Computed values

r2SCAN+rVV10 run on Co3Ge in I4/mmm, #139 finished: cell volume V (8 atoms) = 88.70 Å³
MACE-MPA-0 (machine-learned potential) run on PtMg2O4 in Cmmm, #65 finished: cell volume V = 161.2 Å³, number of atoms in the cell = 14